First-principles data

SnSrAs2 in #122
functional: HSE06+D3
unit-cell volume (Z = 4): 449.8 Å³

In6P3As2Sb in #115
functional: TM
unit cell volume (Z = 1): 332.4 Å³

AgCu in P4/mmm
functional: DFT (r2SCAN)
volume of the conventional unit cell (2 atoms): 28.86 Å³
volume per atom: 14.43 Å³

TiHf in R-3m
functional: PET-OMAD-S (machine-learned potential)
unit cell volume (hexagonal axes): 115.4 Å³
number of formula units Z: 3
volume per atom: 19.23 Å³